* non-crystalline Al28.6Ti9.5O61.9: r2SCAN+rVV10 (remark: a learned potential made the glass) high-frequency dielectric constant 3.51, static dielectric constant 12.9
* amorphous Si–Ca–B–O–N (29.1 at.% Si, 8.6 at.% Ca, 5.1 at.% B, 22.9 at.% O and 34.3 at.% N): r2SCAN+rVV10 (remark: a learned potential made the glass) high-frequency dielectric constant 3.38, static dielectric constant 8.99
* non-crystalline AsSeS (atomic ratio As:Se:S = 26:41:33): r2SCAN+rVV10 (remark: a learned potential made the glass) high-frequency dielectric constant 7.21, static dielectric constant 10.2
* non-crystalline Sn24.9Al10.2O65: r2SCAN+rVV10 (remark: a learned potential made the glass) high-frequency dielectric constant 3.95, static dielectric constant 13.9
* non-crystalline Zn28.2Hf7.3Sn7.3O57.3: r2SCAN+rVV10 (remark: a learned potential made the glass) high-frequency dielectric constant 4.26, static dielectric constant 15.6
* amorphous Hf55Lu34Al11 oxide: r2SCAN+rVV10 (remark: a learned potential made the glass) high-frequency dielectric constant 3.93, static dielectric constant 16.0
* amorphous Si68Al32 oxynitride with 49% N: r2SCAN+rVV10 (remark: a learned potential made the glass) high-frequency dielectric constant 3.29, static dielectric constant 7.82
* non-crystalline Al22.5La19.2O50.2N8.2: r2SCAN+rVV10 (remark: a learned potential made the glass) high-frequency dielectric constant 3.84, static dielectric constant 17.8
* amorphous Zn63Ga37 oxide: r2SCAN+rVV10 (remark: a learned potential made the glass) high-frequency dielectric constant 3.84, static dielectric constant 11.6
* non-crystalline Hf12Nb9.7Y9.7Si2O66.7: r2SCAN+rVV10 (remark: a learned potential made the glass) high-frequency dielectric constant 4.34, static dielectric constant 20.8
* amorphous Al21Si10Te69 oxide: r2SCAN+rVV10 (remark: a learned potential made the glass) high-frequency dielectric constant 3.85, static dielectric constant 15.5
* non-crystalline Sn16.2In14.3Ga6.2O63.2: r2SCAN+rVV10 (remark: a learned potential made the glass) high-frequency dielectric constant 4.21, static dielectric constant 14.5